[PBE+rVV10L] molybdenum mononitride [P63/mmc]: volume of the conventional unit cell (Z = 4) = 80.30 Å³, volume per atom = 10.04 Å³
[EAM (force field)] Zr2PdNi3Al2 [P3m1]: unit cell volume (Z = 1) = 129.6 Å³
[r2SCAN meta-GGA] KMoF4 [Cmcm]: unit cell volume (24 atoms) = 404.6 Å³
[r2SCAN meta-GGA] SrLa3Cr4O12 [Cm]: conventional cell volume = 461.6 Å³, number of atoms in the cell = 40, volume per atom = 11.54 Å³
[r2SCAN meta-GGA] Zr8Co9Sb8 [F-43m]: volume of the conventional unit cell (100 atoms) = 1810 Å³
[PET-MAD-S 1.6+D3(BJ) (machine-learned potential)] CuAg3Br4 [P-43m]: unit cell volume = 220.9 Å³, number of formula units Z = 1
[r²SCAN+rVV10] ZrSnPtSe4S2 [Cm]: conventional cell volume = 427.6 Å³, number of formula units Z = 2
[PET-OMAD-S (machine-learned potential)] ScSn3 [P63/mmc]: unit cell volume = 190.2 Å³, number of atoms in the cell = 8
[PET-MAD-S 1.6+D3(BJ) (machine-learned potential)] CdI2-type tin diselenide: cell volume V (3 atoms) = 78.33 Å³
[r2SCAN meta-GGA] Y4ZnPdAu2Al8 [Cm]: volume of the conventional unit cell (32 atoms) = 610.8 Å³
[r2SCAN meta-GGA] Ta2Co3Si [P63/mmc]: cell volume = 149.9 Å³, number of atoms in the cell = 12, volume per atom = 12.49 Å³
[N12-SX] antiperovskite La3AlC: cell volume (Z = 1) = 143.7 Å³, volume per atom = 28.74 Å³
[PET-OMat-S (machine-learned potential)] Ga5AlN4As2 [Cm]: volume of the unit cell = 353.9 Å³, number of formula units Z = 2, volume per atom = 14.74 Å³
[DFT (PBEsol)] WNbRuNi [Pmmm]: volume of the unit cell = 56.51 Å³, number of atoms in the cell = 4, volume per atom = 14.13 Å³
[DFT (PBEsol)] zirconium disulfide [P21/c]: unit cell volume (12 atoms) = 238.4 Å³
[r2SCAN meta-GGA] RuRh2PtAl4 [P4/mmm]: volume of the conventional unit cell = 107.4 Å³, number of atoms in the cell = 8